Computed values

crystal, space group, method, remark, energy of formation [eV per atom]
Li2HfBr6, No. 12, r2SCAN+rVV10, -, -1.6
Sn3Si5, No. 115, DFT-r2SCAN, doubtful: it includes the strain energy of another functional's geometry, 0.1